Simulation summary

ScMgZr2C (space group P4/mmm) / r²SCAN / C11: 256 GPa / C12: 51.8 GPa / C13: 47.7 GPa / C33: 205 GPa / C44: 80.8 GPa / C66: 79.1 GPa
BxIn1−xP (x = 0.967) (space group P63mc), randomly substituted solid solution / r²SCAN / enthalpy of mixing: 63.2 meV atom⁻¹ / regular-solution interaction parameter: 3.924 eV per shared site / mass density: 3.12 g cm⁻³ / departure of the cell volume from Vegard's law (positive if larger): 0.1 %